Computed values

| Compound | Symmetry | System | Theory | Work function Φ [eV] |
|---|---|---|---|---|
| rhombohedral Bi₁₃Te₁₂Se₄Cl₈(0001) surface | R-3m, no. 166 | - | r²SCAN+rVV10 | 6.94 |
| hexagonal UIrSn(10-10) surface | P-62m, no. 189 | 6.3 Å thick film | hybrid DFT (HSE06) | 3.20 |
| hexagonal TiNi₆Ge₆(10-11) surface | P6/mmm, no. 191 | 11.3 Å thick film | DFT-LDA | 4.82 |
| YHg2 | P6/mmm | (10-10) surface, ending in Hg over Y | DFT (r2SCAN) | 3.32 |
| Ti3Ru4Zn | R-3m | (11-20) surface, 8.6 Å film | hybrid DFT (HSE06) | 4.58 |
| tetragonal Sr₂Cu₆As₅(107) surface | I4/mmm, no. 139 | - | DFT (r2SCAN) | 4.04 |
| Ta2W2B | Cmcm | (190) surface | DFT (r2SCAN) | 4.83 |
| monoclinic LaY₅S₆(001) surface | C2/m, no. 12 | terminated by LaY₂ over 3 S | DFT (r2SCAN) | 3.50 |
| rhombohedral Fe₆Ga(0001) surface | R-3m, no. 166 | 11.4 Å thick film | DFT (PBEsol) | 4.05 |
| tetragonal Ni₃CuAl₂(110) surface | P4/mmm, no. 123 | 4.1 Å thick film | HISS | 4.76 |
| BaIrZnGa2 | P4/mmm | (100) surface, ending in BaGa over IrZnGa | DFT (r2SCAN) | 2.65 |
| BaIr2 | P4332 | (001) surface, 5.0 Å film | DFT-LDA | 2.63 |